DFT results

Crystal & Space group & Theory & Remark & Result \\
\hline
Li29Mg2O(CN2)15(NH2) & Cm & r2SCAN & - & magnetic moment 0.00 μB/formula unit \\
CoSr$_2$N$_2$ & I4/mmm & r2SCAN & - & total magnetic moment per formula unit 0.00 μB \\
Co$_7$Mo$_6$ & R$\bar{3}$m & r2SCAN & the magnetic order is undecided & total magnetic moment per formula unit 11.61 μB \\
PaCaF$_6$ & Fm$\bar{3}$m & r2SCAN & - & magnetic moment per formula unit 1.00 μB \\
URb$_2$O$_4$ & I4/mmm & r2SCAN & - & net magnetic moment per formula unit 0.00 μB \\
Sn$_7$BeBa$_8$O$_{16}$ & P1 & r2SCANh & - & net magnetic moment 0.00 μB per formula unit \\
TiCaCl$_5$ & C2/c & PBEsol & another spin order may be lower & total magnetic moment 1.00 μB per formula unit \\
CaCrF6 & R-3 & PBEsol & - & total spin moment 2.0 μB/formula unit \\
Ra2GdAmO6 & Fm-3m & r2SCAN & - & net magnetic moment 0.00 μB per formula unit \\
Ga$_2$Np & C2/m & r2SCAN & - & magnetic moment per formula unit 0.00 μB \\
VLiS$_2$ & C2/m & MS2 & - & total spin moment per formula unit 0.00 μB \\
TaOCl$_2$ & C2/m & r2SCAN+rVV10 & - & net magnetic moment 0.00 μB/formula unit \\
Cd$_4$TeS$_3$ & P$\bar{4}$3m & r2SCAN & - & net moment 0.00 μB per formula unit \\
CrF$_3$ & R$\bar{3}$c & r2SCAN+U & - & net magnetic moment per formula unit 0.00 μB \\
FeMoPPb & Pm & revPBE & another spin order may be lower & net magnetic moment 0.97 μB/formula unit \\
TaCu$_3$Te$_4$ & P$\bar{4}$3m & r2SCAN+D3 & - & total magnetic moment 0.00 μB per formula unit \\
W$_2$TaC$_3$ & P$\bar{6}$2m & r2SCAN & - & total spin moment 0.00 μB/formula unit \\
TaNdCa$_2$O$_6$ & P2$_1$ & HSE06 & 4f moments left out & total magnetic moment 0.00 μB/formula unit \\
LaSrLiSe$_3$ & Imm2 & r2SCAN+rVV10 & - & net magnetic moment 0.00 μB/formula unit \\
GaInMnO$_4$ & R3m & PBE & not the ground state & total magnetic moment 4.92 μB per formula unit \\
Mn$_2$BaC$_2$ & I4/mmm & r2SCAN & - & magnetic moment 0.00 μB per formula unit \\
Hf$_6$AlN$_4$ & P6$_3$/mmc & r2SCAN & - & total magnetic moment 0.00 μB/formula unit \\
Bi2Si3O9 & P63/m & r2SCAN+rVV10 & - & total spin moment per formula unit 0.00 μB \\
InCoMn$_2$ & F$\bar{4}$3m & PBEsol & doubtful; another spin order may be lower & magnetic moment 1.97 μB/formula unit \\
GaAu$_2$Gd$_2$P & P$\bar{6}$m2 & PBEsol & another spin order may be lower & magnetic moment per formula unit 14.22 μB \\
Hf$_5$Ge$_2$B$_8$ & P$\bar{6}$m2 & PBEsol & - & magnetic moment 0.00 μB/formula unit \\
Al$_3$Pt$_2$V & P2$_1$2$_1$2$_1$ & r2SCAN & - & net magnetic moment per formula unit 0.00 μB \\
AlAgCo$_2$ & P$\bar{6}$m2 & PBE & another spin order may be lower & net moment per formula unit 2.01 μB \\
orthorhombic perovskite RuSrO$_3$ & - & PBEsol & - & magnetic moment per formula unit 1.88 μB \\
PtMnTe4 & P2/m & HSE06 & not the ground state & net magnetic moment per formula unit 3.41 μB \\
double perovskite WFeSr$_2$O$_6$ & - & PBE+U & - & magnetic moment 0.00 μB/formula unit \\
MnFe & Pm-3m & PBE & other calculations of this phase find no net moment & total magnetic moment 3.12 μB/formula unit \\